Simulation summary

Calculations on MgEuBaAs₂ [Cmc2₁] with r²SCAN+rVV10 yield a current spin polarization of 65 %.

Calculations on Cu2P3O9 [C2/m] with r²SCAN+U yield a current spin polarization of -100 %.